DFT results

crystal; space group; method; result
Ga2MnTa; Cmmm, orthorhombic; PET-OMat-S (machine-learned potential); volume of the unit cell (Z = 4) 248.8 Å³
GeTa4; Pmn2_1, orthorhombic; r²SCAN; volume of the unit cell (Z = 6) 521.4 Å³
Ag3S2SbSe2; P1, triclinic; r²SCAN; "volume of the unit cell 205.5 Å³; number of atoms in the cell 8"
half-Heusler MnPtSn; F-43m; r2SCAN+D4; volume of the unit cell (Z = 4) 236.9 Å³
Cs2F6GaNa; Fm-3m, cubic; HSE06; volume of the unit cell (40 atoms) 671.6 Å³
CdHgS4Zn2; Aem2, orthorhombic; Stillinger-Weber (force field); "volume of the unit cell (32 atoms) 712.5 Å³; volume per atom 22.26 Å³"
PtTi2; I4/mmm, tetragonal; HSE06; volume of the unit cell (Z = 2) 94.21 Å³
AsAu2GaSe4; I-4, tetragonal; HSE06; "volume of the unit cell (16 atoms) 415.9 Å³; volume per atom 25.99 Å³"